According to DFT-r2SCAN, ordered Sr₀.₅Ca₀.₅Ag [P4/mmm, tetragonal] has a hull distance of 45 meV per atom, a cohesive energy of 2.66 eV/atom, a D(EF) of 0.77 per eV per atom, a band value of the electronic specific heat coefficient of 3.62 mJ/(mol K²) and a density ρ of 5.22 g cm⁻³.
According to DFT-r2SCAN, HfWMn₂ [P4/mmm, tetragonal] has a hull distance of 198 meV per atom, a cohesive energy of 5.14 eV/atom, a D(EF) of 0.25 per eV per atom, a band value of the electronic specific heat coefficient of 2.40 mJ/(mol K²), a density ρ of 13.74 g cm⁻³ and a formation enthalpy with spin-orbit coupling of 0.050 eV/atom.
According to DFT-r2SCAN, V₃AuN [Pm3̄m, cubic] has a hull distance of 0.0 meV per atom, a cohesive energy of 5.17 eV/atom, a D(EF) of 0.72 per eV per atom, a band value of the electronic specific heat coefficient of 8.55 mJ/(mol K²), a density ρ of 9.48 g cm⁻³ and a formation enthalpy with spin-orbit coupling of -0.750 eV/atom.
At the DFT-r2SCAN level, Cu₂PtO₅ [C2/c, monoclinic] shows a hull distance of 65 meV per atom, a cohesive energy of 4.02 eV/atom, a D(EF) of 0.22 per eV per atom, a band value of the electronic specific heat coefficient of 4.24 mJ/(mol K²), a density ρ of 8.15 g cm⁻³ and a formation enthalpy with spin-orbit coupling of -0.572 eV/atom.